Simulation summary

Mn<sub>3</sub>SbO<sub>8</sub> in P6<sub>3</sub>mc by r2SCAN+U => magnetic moment 0.83 μB/atom
Sc<sub>2</sub>AlN<sub>3</sub> in P6<sub>3</sub>/mmc by r2SCAN => magnetic moment 0.00 μB/atom
pyrochlore Mn<sub>2</sub>In<sub>2</sub>O<sub>7</sub> by r2SCAN+U => magnetic moment 0.55 μB/atom
K3Ag2ZnF9 in C2/m by r2SCAN => magnetic moment 0.00 μB/atom
β-Cu<sub>2</sub>As<sub>2</sub>O<sub>7</sub>, under uniaxial strain of +1.6% in the [001] direction, other dimensions fixed by r2SCAN => magnetic moment 0.18 μB/atom
MnFeGa in I4mm by HSE12s => magnetic moment 2.35 μB/atom
CuCdCl4·4H2O in P-1 by r2SCAN+rVV10 => magnetic moment 0.00 μB/atom
Zr<sub>2</sub>N<sub>2</sub>Se in P6<sub>3</sub>/mmc by HSE06 => magnetic moment 0.00 μB/atom
Mn<sub>5</sub>Ru<sub>3</sub> in Cmmm by r2SCAN => magnetic moment 0.42 μB/atom
Ho<sub>3</sub>Rh<sub>2</sub>In<sub>4</sub> in P-6 by r2SCAN+rVV10 (remark: 4f moments left out) => magnetic moment 0.00 μB/atom
AcHfIrO<sub>6</sub> in P312 by r2SCAN => magnetic moment 0.00 μB/atom
CrCuSi2Te6 in #146 by HSE06+D3(BJ) => magnetic moment 0.16 μB/atom